Computed values

Within r²SCAN, BaAu2In2 (space group Pnma) is found to have a lowest antisite pair formation energy of 0.54 eV.

Within r²SCAN, Sc2PtSi6 (space group Cmmm) (elements: metals) is found to have a lowest antisite pair formation energy of 1.34 eV.

Mn23B2C4 (space group Imm2) was studied in r²SCAN, where its lowest antisite pair formation energy equals 2.63 eV.

wurtzite-stannite Ag2ZnSiS4 was studied in HSE06, where its lowest antisite pair formation energy equals 0.47 eV.

chalcopyrite AgGaTe2 (elements: metals) was studied in r²SCAN, where its lowest antisite pair formation energy equals 1.12 eV.

Within r²SCAN, Sr3BN3 (space group P4/mmm) (elements: metals) (remark: another defect is cheaper) is found to have a lowest antisite pair formation energy of 6.47 eV.

Ta3GeC2 (space group P63/mmc) was studied in r²SCAN, where its lowest antisite pair formation energy equals 3.92 eV.

Within r²SCAN+rVV10, CaTlBi2 (space group P4/mmm) is found to have a lowest antisite pair formation energy of 0.39 eV.

Co3InN (space group Pm-3m) (elements: metals) was studied in r²SCAN, where its lowest antisite pair formation energy equals 3.28 eV.

Within r²SCAN, CuSn2Sb3 (space group Cc) is found to have a lowest antisite pair formation energy of 0.50 eV.